First-principles data

compound  symmetry  method  remark  result  experiment
Sr$_{24}$MnHf$_{3}$O$_{32}$  Pm$\bar{3}$m  a learned potential, harmonic, on a structure that the potential relaxed and DFT didn't  -  ratio of the lowest phonon gap's upper edge to its lower (1 if there is no gap) by a learned potential 1.03; zero-point energy by a learned potential 49.2 meV per atom; vibrational entropy at 298 K by a learned potential 1464 J/(mol K)  -
Li3Pa2TiSe6  C2/m  DFT (r2SCAN)  -  energy above hull 18 meV/atom; cohesive energy 4.60 eV/atom; states at Fermi level 0.34 per eV per atom; unenhanced Sommerfeld coefficient 9.5 mJ/(mol K²); density 6.25 g/cm³; formation energy with spin-orbit coupling -1.487 eV/atom  -
ScVSbO$_{6}$  C2/c  r2SCAN+U  -  vibrational entropy (50 K) 5.4 J/(mol K); vibrational entropy (100 K) 27.9 J/(mol K); vibrational entropy (200 K) 88.2 J/(mol K); vibrational entropy (298 K) 145.8 J/(mol K); vibrational entropy (600 K) 278.1 J/(mol K); vibrational entropy (1000 K) 386.1 J/(mol K)  -
a-Ni$_{0.55}$Zr$_{0.26}$N$_{0.1}$W$_{0.09}$  -  DFT (r2SCAN)  a learned potential made the glass  vibrational entropy at 300 K 3.78 k_B per atom; zero-point energy 36.9 meV/atom  -
sodium rhenate(VII) (NaReO4)  I4$_{1}$/a  DFT (r2SCAN)  -  vibrational entropy (50 K) 18.6 J/(mol K); vibrational entropy (100 K) 51.6 J/(mol K); vibrational entropy (200 K) 107.4 J/(mol K); vibrational entropy (298 K) 149.4 J/(mol K); vibrational entropy (600 K) 237.0 J/(mol K); vibrational entropy (1000 K) 308.4 J/(mol K)  standard entropy = 151.5 J/(mol K) (298 K)
ScTa$_{2}$Ru$_{5}$B$_{2}$  Cmmm  DFT (r2SCAN)  -  energy above hull 0.0 meV/atom; cohesive energy 7.02 eV/atom; states at Fermi level 0.35 per eV per atom; unenhanced Sommerfeld coefficient 8.2 mJ/(mol K²); density 11.55 g/cm³; formation energy with spin-orbit coupling -0.643 eV/atom  -
Y4Te3Se  Cmmm  r2SCAN+rVV10  -  energy above hull 45 meV/atom; cohesive energy 5.12 eV/atom; states at Fermi level 0.41 per eV per atom; unenhanced Sommerfeld coefficient 7.84 mJ/(mol K²); density 6.12 g/cm³; formation energy with spin-orbit coupling -1.661 eV/atom  -
amorphous Zr54Ni46  -  DFT (r2SCAN)  a learned potential made the glass  states at Fermi level 0.88 per eV per atom; bare Sommerfeld coefficient 2.5 ×10⁻⁴ k_B/K per atom  -
Zr$_{4}$VN$_{4}$  I4/m  DFT (r2SCAN)  -  energy above hull 100 meV/atom; cohesive energy 6.81 eV/atom; states at Fermi level 0.18 per eV per atom; unenhanced Sommerfeld coefficient 3.78 mJ/(mol K²); density 6.84 g/cm³  -
Ca$_{4}$YS$_{5}$  I4/mmm  DFT (r2SCAN)  -  energy above hull 10 meV/atom; cohesive energy 5.13 eV/atom; states at Fermi level 0.15 per eV per atom; unenhanced Sommerfeld coefficient 3.6 mJ/(mol K²); density 3.02 g/cm³  -
Ge4SbTe5  Immm  r2SCAN+rVV10  -  energy above hull 96 meV/atom; cohesive energy 3.14 eV/atom; states at Fermi level 0.41 per eV per atom; unenhanced Sommerfeld coefficient 9.6 mJ/(mol K²); density 6.46 g/cm³; formation energy with spin-orbit coupling 0.020 eV/atom  -
monoclinic Ta$_{6}$S  -  DFT (r2SCAN)  -  energy above hull 0.0 meV/atom; cohesive energy 7.56 eV/atom; states at Fermi level 0.55 per eV per atom; unenhanced Sommerfeld coefficient 9.10 mJ/(mol K²); density 15.14 g/cm³; formation energy with spin-orbit coupling -0.332 eV/atom  density = 15.21 g/cm³ (directly measured density)
Sr$_{2}$Au$_{3}$As  Imm2  r2SCAN, harmonic, at constant volume  -  harmonic heat capacity at 298 K by r2SCAN 146.4 J/(mol K)  -
LaCu3Co4O12  Im-3  r2SCAN+U  -  isochoric heat capacity (50 K) 22 J/(mol K); isochoric heat capacity (100 K) 106 J/(mol K); isochoric heat capacity (200 K) 262 J/(mol K); isochoric heat capacity (298 K) 356 J/(mol K); isochoric heat capacity (600 K) 454 J/(mol K); isochoric heat capacity (1000 K) 482 J/(mol K)  -
LaAg$_{2}$SnSi  I4mm  DFT (r2SCAN)  -  energy above hull 22 meV/atom; cohesive energy 3.98 eV/atom; states at Fermi level 0.24 per eV per atom; unenhanced Sommerfeld coefficient 2.85 mJ/(mol K²); density 7.52 g/cm³; formation energy with spin-orbit coupling -0.463 eV/atom  -
MgRh3Al2  P-3m1  DFT (r2SCAN)  -  energy above hull 0.0 meV/atom; cohesive energy 5.21 eV/atom; states at Fermi level 0.21 per eV per atom; unenhanced Sommerfeld coefficient 2.94 mJ/(mol K²); density 7.89 g/cm³  -